Simulation summary

formula & symmetry & functional & remark & result \\
\hline
BBO & Pbcn & DFT (r2SCAN) & - & unit cell volume (28 atoms) 394.8 Å³ \\
Co5NiCu4 & P3m1 & DFT-PBEsol & - & unit cell volume (Z = 1) 107.6 Å³; volume per atom 10.76 Å³ \\
Nb4WCN4 & P-6m2 & DFT (r2SCAN) & - & unit cell volume (10 atoms) 108.3 Å³ \\
HgZn4Te5 & R3m & DFT-PBEsol & - & unit cell volume (hexagonal axes) 876.4 Å³; number of formula units Z 3 \\
Mn2Ag4GaSi & R-3m & PET-OMat-S (machine-learned potential) & - & unit cell volume (hexagonal axes) 393.4 Å³; number of formula units Z 3 \\
Cs2Ag2HfS4 & P42/mcm & r2SCAN+rVV10 & - & unit cell volume 510.1 Å³; number of atoms in the cell 18 \\
2H-copper aluminum oxide & - & DFT (r2SCAN) & - & unit cell volume 79.20 Å³; number of formula units Z 2; volume per atom 9.900 Å³ \\
BiSbTe2Se & R3m & PBE+D3(BJ) & - & unit cell volume (hexagonal axes, Z = 3) 459.6 Å³ \\
InGaZnO4 & R3m & optB88-vdW & - & unit cell volume (hexagonal axes, Z = 3) 256.5 Å³; volume per atom 12.21 Å³ \\
ZrVCu & Imma & PET-OMat-S (machine-learned potential) & - & unit cell volume 192.2 Å³; number of atoms in the cell 12; volume per atom 16.01 Å³ \\
Fe3Ni3Ga2 & Pmmm & DFT (r2SCAN) & - & unit cell volume (Z = 1) 94.16 Å³ \\
Sc2WC2N & P63/mmc & DFT (r2SCAN) & - & unit cell volume (12 atoms) 133.8 Å³; volume per atom 11.15 Å³ \\
Ge2Sb2Te5 & Cm & PET-OMat-S (machine-learned potential) & - & unit cell volume 581.0 Å³; number of atoms in the cell 18 \\
NiCo2In3 & P4/mmm & DFT (r2SCAN) & doubtful & unit cell volume (6 atoms) 90.61 Å³ \\
cupric oxide & Fm-3m & PBE+D3(BJ) & - & unit cell volume 74.38 Å³; number of atoms in the cell 8 \\
BST50 & Fm-3m & DFT-PBE & - & unit cell volume 506.2 Å³; number of atoms in the cell 40; volume per atom 12.65 Å³ \\